Computed values

orthorhombic molybdenum(III) iodide (MoI3) (No. 59); r2SCAN+rVV10 with independent particles and HSE06's gap; spread of the absorption onset energy E_onset between polarisations: 0.12 eV; ε∞ (IPA): 6.00; theoretical maximum solar cell efficiency for a film 30 nm thick: 4.7 %; absorption coefficient at 589 nm: 0.00 per μm